DFT results

Within HISS, 2H-AuAlO$_{2}$ is found to have a theoretical minimum vertical band gap of 2.881 eV.
Within evGW0@r²SCAN, Ba$_{3}$NiO$_{4}$ (#139) is found to have a theoretical minimum vertical band gap of 2.518 eV.
La$_{2}$GeMoO$_{8}$ (#82) (+2.4% biaxial strain in (001), no Poisson relaxation) was studied in revM06, where its theoretical minimum vertical band gap equals 6.059 eV.
SrSnSO$_{6}$ (#149) was studied in BEEF-vdW, where its theoretical minimum vertical band gap equals 2.805 eV.